tetragonal BaGaAsF [P4/nmm, No. 129] | HSE06 | calculated E_gap: 0.00 eV
Rh(111) on KCl(110) (rock salt structure) | r²SCAN+rVV10 (remark: this method failed a lab check: a work of adhesion's change between two substrates) | W_sep: 0.58 J m⁻² | interfacial work of adhesion (bounded above by 2γ of the metal): 0.58 J m⁻² | Young contact angle θY: 142 degrees